Calculated properties

* Zr3Te2S (R32, rhombohedral): BLYP unit cell volume (hexagonal axes) 424.6 Å³, number of formula units Z 3
* Li3V3O8 (C2): r²SCAN unit cell volume (Z = 2) 280.3 Å³
* GeSi2N4 (P21/m): PET-OMAD-S (machine-learned potential) unit-cell volume (Z = 2) 155.2 Å³
* Zr2Ni3P4 (P-4m2): r²SCAN conventional cell volume 124.9 Å³, number of formula units Z 1
* SnPbHgO2Cl2 (Cm, monoclinic): r²SCAN unit-cell volume 307.8 Å³, number of atoms in the cell 14, volume per atom 21.98 Å³
* Ga4AlIn3P8 (R3m, rhombohedral): LDA cell volume V (hexagonal axes, 48 atoms) 1033 Å³, volume per atom 21.53 Å³
* scheelite strontium tungstate: r²SCAN volume of the conventional unit cell 352.1 Å³, number of formula units Z 4, volume per atom 14.67 Å³
* InGa3Se2S2 (P3m1, trigonal): PBE+D3(BJ) cell volume V 194.2 Å³, number of formula units Z 1
* ordered PbI0.25Br1.75 (Cm, monoclinic): GGA-PBEsol cell volume (24 atoms) 883.6 Å³, volume per atom 36.82 Å³
* Ba2ZrSnO6 (Fm-3m, cubic): r²SCAN cell volume V (40 atoms) 579.5 Å³, volume per atom 14.49 Å³
* NbV2 (Fd-3m): GGA-PBEsol cell volume V (Z = 8) 353.3 Å³
* Ni2Cu2AlIn3 (I4mm): SevenNet-0 (machine-learned potential) volume of the conventional unit cell 248.0 Å³, number of formula units Z 2
* Hf3Pb (Pm-3m): HSE cell volume (4 atoms) 89.38 Å³, volume per atom 22.35 Å³
* B20 RuGe (P213): GGA-PBE unit-cell volume 116.9 Å³, number of atoms in the cell 8, volume per atom 14.61 Å³
* SrCu2 (Fd-3m, cubic): revTPSS cell volume V 453.0 Å³, number of atoms in the cell 24
* Mn3Ir3Co3Pb2Si (Imm2, orthorhombic): MACE-MPA-0 (machine-learned potential) (remark: doubtful: it relaxed to a cell whose proportions differ from the given one's by over 8%) cell volume 353.0 Å³, number of formula units Z 2